Simulation summary

formula & space group & case & experimental value & theory & remark & magnetization M [μB/atom] \\
\hline
cesium cadmium neptunium telluride (CsCdNpTe3) & Cmcm & - & - & r2SCAN+rVV10 & - & 0.67 \\
Zr2Co2Al & Immm & - & - & DFT (r2SCAN) & - & 0.00 \\
Ca4SbS2 & Cmcm & - & - & r2SCAN+rVV10 & - & 0.00 \\
lithium yttrium uranium selenide (Li4Y3USe8) & R-3m & - & - & DFT (r2SCAN) & - & 0.00 \\
CeMn3B2 & P6/mmm & - & - & PBEsol+SOC & - & 0.65 \\
VCo2Pd & R-3m & - & - & DFT (r2SCAN) & - & 0.28 \\
TaMnFeAl intermetallic & F-43m & - & - & DFT (r2SCAN) & - & 1.23 \\
CePt2GaSi & P4/nmm & - & - & DFT (r2SCAN) & - & 0.00 \\
MgGeS2 & R-3m & - & - & DFT (r2SCAN) & - & 0.00 \\
La2Rh4FeNiB2 & I4/mmm & - & - & rev-vdW-DF2 & - & 0.16 \\
ScRhNi2 intermetallic & P4/mmm & - & - & DFT (PBEsol) & - & 0.17 \\
Cr2FeAl & F-43m & - & - & DFT (r2SCAN) & - & 0.25 \\
braunite (Mn7SiO12) & - & - & - & PBE+U & - & 1.45 \\
manganese rhodium silicide (Mn5Rh6Si) & Immm & - & - & DFT (r2SCAN) & - & 0.00 \\
FeNi14Al intermetallic & Amm2 & - & - & DFT (r2SCAN) & - & 0.74 \\
lanthanum silver antimonide (La2AgSb) & P4/mmm & - & - & r2SCAN+rVV10 & - & 0.21 \\
strontium rhodium protactinium oxide (Sr3Rh2PaO9) & C2/m & - & - & DFT (r2SCAN) & - & 0.00 \\
MoTlOCl4 & C2 & +0.75% biaxial strain in the (100) plane & - & optB86b-vdW+U & - & 0.14 \\
NaGa2UI8 & P2/m & - & - & r2SCAN+U & - & 0.00 \\
garnet-type Co3Al2Si3O12 & - & - & - & optB88-vdW & in its own antiferromagnetic order & 0.00 \\
hcp thulium & - & - & saturation moment per atom 7.14 μB (extrapolated to 0 K) & vdW-DF3-opt2 & 4f moments left out & 0.00 \\
CrSI & Pmmn & - & - & r2SCAN+rVV10 & the magnetic order is undecided & 1.00 \\
Ni2Pd6Ag intermetallic & P-6m2 & - & - & DFT (r2SCAN) & - & 0.00 \\
triuranium octoxide & Cmcm & - & - & r2SCAN+rVV10 & - & 0.00 \\
NaBi3O3SICl & P21/m & - & - & r2SCAN+rVV10 & - & 0.00 \\
Ra2SrMoO6 & C2/m & - & - & r2SCAN+U & - & 0.00 \\
lithium cobalt hydride (Li4CoH6) & P4/mnc & - & - & DFT (r2SCAN) & - & 0.00 \\
bismuth chromium hafnium oxide (BiCrHfO6) & P42nm & - & - & r2SCAN+U & - & 0.00 \\
La3Y2Mg intermetallic & P4/mmm & - & - & DFT (r2SCAN) & - & 0.16 \\
ordered LaMg0.25Zn0.75 & Pmmm & - & - & DFT (r2SCAN) & - & 0.00 \\
NaPd2Tl3 & Cmcm & - & - & DFT (r2SCAN) & - & 0.00 \\
SRO & C2/c & - & SrRuO3 (perovskite): saturation moment per atom 0.32 μB (approximate, ground state) & DFT (r2SCAN) & - & 0.07 \\